DFT results

At the SCAN level, a neutral Rh vacancy in Sr2Rh3Zn in R-3m (24-atom cell) shows a density of electronic states g(E) within roughly 0.4 eV on either side of the Fermi level of 0.765 states/eV per atom.

According to r2SCAN+U, VPbO3 in I4/m, no. 87 has a computed direct gap Eg^dir of 1.54 eV.

According to r2SCAN meta-GGA, Cu2TbKF8 in I422, no. 97 (remark: 4f levels left out) has a formation energy relative to the convex hull of 20 meV atom⁻¹, a volumetric mass density of 4.84 g cm⁻³ and a net magnetic moment excluding 4f moments of 0.00 μB per formula unit.

At the HSE06 hybrid DFT level, an ytterbium dopant on a lanthanum site in glassy O-La-Si (18.2 at.% La and 18.2 at.% Si, balance O) (site-averaged) (remark: this method missed its lab check; a learned potential made the glass) shows an E_vert(0→-1) referenced to the valence band maximum of 5.60 eV, a vertical transition level (0 → -1), depth below the conduction band minimum of 0.23 eV, an E_vert(-1→0) referenced to the valence band maximum of 2.71 eV and a vertical transition level (-1 → 0), depth below the conduction band minimum of 3.13 eV.

According to GGA-PBEsol, ordered InAl0.5Ga0.5Se3 in P1, no. 1 (+2.25% strain applied along the [001] axis) has a volume per atom of 27 Å3/atom.

According to r2SCAN meta-GGA, Pt4RhLa7 in Cm, no. 8 has an average La Bader charge of 1.35 e, an average Rh Bader charge of -1.77 e and an average Pt Bader charge of -1.91 e.

According to OFR2, PtNb2Si2 in Immm, no. 71 has a volume per atom of 15 Å3/atom.

According to r2SCAN meta-GGA, Pd2Eu5 in C2/c, no. 15 has an electric field gradient (EFG) Vzz at palladium nuclei of 3.88 ×10²¹ V/m², an EFG asymmetry parameter η at the Pd site of 0.57, a Pd quadrupolar coupling magnitude of 61.9 MHz and a position of the highest-frequency peak in the palladium NQR spectrum of 17.6 MHz.

At the r2SCAN+rVV10 level, C8H13CdCl2N5O4 in P-1, no. 2 shows a mh at 11° to [100] of 13 m0 and a m* of holes at 4° from the c-axis of 47 m0.

At the r2SCAN meta-GGA level, Zn3Pt7 in C2/m, no. 12 shows an ωp of 3.85 eV, a root-mean-square Fermi velocity of 3.65 ×10⁵ m/s, an electrical resistivity times electron MFP of 13.9 ×10⁻¹⁶ Ω m², a lowest plasma frequency ωp of 3.37 eV, a largest principal value of ωp of 4.34 eV and a best-axis ρλ of 10.9 ×10⁻¹⁶ Ω m².

At the GGA-PBEsol level, MgCdZnO3 in P21/m shows an electron effective mass m* of 0.20 m0.

According to HSE06 hybrid DFT, Li2CN2 in I4/mmm, no. 139 has a computed direct gap Eg^dir of 4.89 eV.

At the r2SCAN+D3(BJ)-ATM level, Zn6MgO7 in R3m, no. 160 shows an ε(0) of 8.

According to DFT-LDA, Mn3Ta2O8 in I41/a has an E_form of -2.3 eV/atom.

At the HSE06+D3(BJ) level, C16H8F2N2Te2 in P21/c, no. 14 (remark: doubtful: it includes the strain energy of another functional's geometry) shows an E_form of 0.0 eV/atom.

At the r2SCAN meta-GGA level, Zn6TaHf2 in P6/mmm, no. 191 shows a σ_abs/V for a small spherical nanoparticle in water at λ = 400–700 nm of 15 μm²/μm³ and a σ_abs/V for a small spherical nanoparticle in water at λ = 700–1350 nm of 5.5 μm²/μm³.

According to r2SCAN meta-GGA, WV14Nb in Cmmm, no. 65 has a C11 of 256 GPa, a C12 of 95.4 GPa, a C13 of 118 GPa, a C22 of 235 GPa, a C23 of 149 GPa and a C33 of 211 GPa.

At the r2SCAN with spin–orbit coupling level, p-type conduction in ZnHg2Te3 in Cc, no. 9 (remark: The undoped crystal's own electrons and holes change the coefficient by 10 μV/K or more up to 10¹⁹ per cm³ at 300 K, up to 10¹⁹ at 600 K and up to 10²⁰ at 900 K, and the second set's often at heavier doping and lower temperature too. Those values, of which some even have their sign reversed, hang on the gap, and on giving electrons and holes the same relaxation time. r2SCAN usually makes a gap too narrow. HSE06 gives these bands a gap of 0.38 eV) shows a Seebeck coefficient S at T = 300 K and doping concentration 1e+18 cm⁻³ of 14 μV/K, a Seebeck coefficient S at T = 300 K and doping concentration 1e+19 cm⁻³ of 212 μV/K, a Seebeck coefficient S at T = 300 K and doping concentration 1e+20 cm⁻³ of 89 μV/K and a Seebeck coefficient S at T = 300 K and doping concentration 1e+21 cm⁻³ of 28 μV/K.

At the MACE-MPA-0 (machine-learned potential) level, Zn3Pd2 in P-3m1, no. 164 shows a lowest zone-center optical phonon frequency (negative if imaginary) of 85.53 cm^-1.

According to PET-OMAD-S (machine-learned potential), Na2ZnGeCl6 in R3 has an elastic constant C44 of 5.93 GPa, a νH of 0.313, an aggregate compressional wave velocity VP of 2.967 km/s, a transverse sound velocity vt of the polycrystalline aggregate of 1.548 km/s and a Debye characteristic temperature from elastic data of 174.7 K.

At the PBEsol+DMFT level, Pd2Ni3Ir in Amm2, no. 38 shows a largest persistent d-electron local moment in the paramagnet of 0.649 Bohr magnetons and a maximum equal-time d-shell moment of 1.061 Bohr magnetons.

At the r2SCAN meta-GGA level, Sr2Zn2GeSn in P-6m2 (remark: without LO-TO splitting) shows a top zone-centre optical mode of 214 cm^-1.

At the r2SCAN+U level, Pt7Eu3B2 in R-3m, no. 166 shows a T_Curie of 77 K, a mean-field transition temperature TMF of 99 K, a Curie–Weiss temperature of 99 K and a magnon energy bandwidth of 13 meV.

According to r2SCAN meta-GGA, Ti3Ag3S8 in R-3m, no. 166 has a real part of the dielectric function at 633 nm of 5.4 and an ε2 at 633 nm of 9.5.